Computed values

Within r2SCAN+rVV10, Sr(111) on Al-terminated 211 MAX-type V2AlC(0001) is found to have an interfacial cleavage energy of 1.50 J m⁻², a work of adhesion (capped at twice the metal surface energy) of 0.859 J m⁻², an equilibrium contact angle of 0 ° and an equilibrium interfacial distance d_0 of 2.82 Å. Sc3ZrRu2 (P4/mmm, no. 123) was studied in r2SCAN, where its λ_dip (reflectance) equals 400 nm and its reflectance at the local minimum of the reflection spectrum equals 43 %.